DFT results

r2SCAN+rVV10 predicts that the (11-28) facet of hexagonal yttrium platinum arsenide (YPtAs) in P6₃/mmc has a specific surface energy of 1.35 J m-2.
r2SCAN with HSE06 band edges gives Mg substituting for La in rhombohedral lanthanum tungsten oxide (La₆WO₁₂) in R-3 an unpaired electron number in the q = +2 state of 1, an unpaired electron number in the q = +1 state of 0.00 and an unpaired electron number in the q = -1 state of 0.00.
DFT (r2SCAN) predicts that orthorhombic intermetallic CoCu₂ in Cmcm has a cell volume per atom of 11.3 A^3/atom.
HSE06+D3 gives ICl3 in P-1 (at 2 GPa) a lowest ω_opt(Γ) (< 0 if imaginary) of 57.68 cm-1.
DFT (r2SCAN) gives BaTcH9 in P63/mmc an in-plane electron effective mass m*ab of 2.2 m_e and an electron mass parallel to the c-axis of 0.70 m_e.
hybrid DFT (HSE06) gives triclinic C₁₆H₁₃BrN₂O₄S in P-1 a calculated E_gap of 2.88 eV.
DFT (r2SCAN) predicts that hexagonal manganese zinc indium carbide (Mn₄ZnInC₂) in P-6m2 has a bulk elastic modulus of 140 GPa.
r2SCAN+rVV10 predicts that amorphous (In₀.₇₂Ga₀.₂₈)₂O₃ (remark: a learned potential made the glass) has a gravimetric density of 6.415 g/cm^3, a Young's modulus (Y) of 103.184 GPa, a mean number of nearest neighbours around a cation of 5.258, an average bond distance of 2.086 Å and a ΔEf of -1.830 eV/atom.
DFT-PBEsol predicts that triclinic silver bismuth selenide (AgBi₃Se₆) in P-1 has a lowest ω_opt(Γ) (< 0 if imaginary) of 16.99 cm-1.
MS1 gives Pb2Hg2S3Se in R3m (remark: doubtful: it includes the strain energy of another functional's geometry) a heat of formation of -0.20 eV/atom.
r2SCAN+rVV10 with HSE06 band edges gives ZnTe(110) on top of CuGaSe₂(101) a VBM of ZnTe relative to CuGaSe₂ of 0.0398 eV and a CBM of ZnTe relative to CuGaSe₂ of 0.710 eV.
hybrid DFT (HSE06) predicts that tetragonal LiAlO₂ (lithium aluminate) in I-42d (ordered I-42d structure) has a length of lattice vector a of 6.235 Å, a unit-cell parameter b of 6.235 Å, a cell length c of 8.317 Å, a volumetric mass density of 2.708 g/cm^3 and a mean distance to the closest neighbouring atom of 1.823 Å. Measurements on LiAlO2 (γ, P41212) find a density of 2.55 g/cm³.